Simulation summary

DFT (r2SCAN) run on Dy2Zn(SO4)2(TeO3)2 in P-1, #2 finished: rms atomic displacement of dysprosium per Cartesian direction at 0 K = 0.032 Å, rms atomic displacement of zinc per Cartesian direction at 0 K = 0.043 Å, rms atomic displacement of tellurium per Cartesian direction at 0 K = 0.034 Å, rms atomic displacement of sulfur per Cartesian direction at 0 K = 0.042 Å, rms atomic displacement of oxygen per Cartesian direction at 0 K = 0.061 Å
DFT (r2SCAN) run on MnPt2Ag intermetallic in P4/mmm, #123 finished: magnitude of the Mn spin magnetic moment with spin-orbit coupling = 3.94 μB
DFT (r2SCAN) run on Mg2GaSbN4 in Pc, #7 finished: calculated band gap = 2.14 eV
r2SCAN+U run on wesselsite (SrCuSi4O10) finished: ΔHf = -2.91 eV per atom
DFT (r2SCAN) run on NaCdZnF6 (sodium cadmium zinc fluoride) in P42nm, #102 finished: saturation magnetic polarisation Js = 0.098 T, spin polarization ratio at the Fermi level = -100 %
BEEF-vdW run on SrYMg4Pt2 intermetallic in Amm2, #38, +2% strain applied along the [100] axis finished: density of electronic states g(E) within roughly 0.2 eV on either side of the Fermi level = 0.572 states/eV per atom
r2SCAN+rVV10 run on Bi2GeS4 in R-3m, #166 finished: in-plane electron effective mass m*ab = 0.18 mₑ, electron effective mass me* along the c direction = 9.3 mₑ
DFT (r2SCAN) run on ZrAuIn intermetallic in P42/mmc, #131 finished: cell volume per atom = 23.4 Å³/atom
DFT (r2SCAN) run on K2Tc3Se6 in C2/c finished: first-neighbor distance r(Se–Se) = 2.42 Å, distance between the nearest technetium and selenium atoms = 2.48 Å, distance between the nearest potassium and selenium atoms = 3.20 Å
DFT (r2SCAN) run on MgTa2Ir2 intermetallic in P4/mbm, #127 finished: ρλ along the worst axis = 20.4 ×10⁻¹⁶ Ω m²
DFT (r2SCAN) run on Sc2Co3Pt intermetallic in R-3m, #166 finished: avg. Bader vol. (Sc) = 10.8 Å³, avg. Bader vol. (Co) = 14.5 Å³, avg. Bader vol. (Pt) = 23.2 Å³
hybrid DFT (HSE06) run on Ti2S3 (titanium sulfide) in C2/m, #12 finished: conduction-band effective mass = 0.59 mₑ
r2SCAN+rVV10 run on RbCaPuBr6 in P-31c finished: saturation magnetic polarisation Js = 0.17 T
DFT (r2SCAN) run on BaHo4Si5O17 in P21/m, #11 finished: conduction-band effective mass = 0.48 mₑ
r2SCAN+rVV10 run on MnTeS in P3m1, #156 finished: distance between the nearest manganese and sulfur atoms = 2.38 Å, distance between the nearest manganese and tellurium atoms = 2.69 Å
DFT (r2SCAN) run on K3O4F in I4/mmm, #139 (remark: without LO-TO splitting) finished: highest optical phonon frequency at Γ = 1223 cm-1